DFT results

orthorhombic Na<sub>3</sub>MoO<sub>4</sub> [Pmn2<sub>1</sub>], (110) surface plane by r2SCAN+U+rVV10 => E<sub>surf</sub> 0.44 J m-2
ScVB4 [P6/mmm] by PBEsol+DMFT => computed band gap 0.00 eV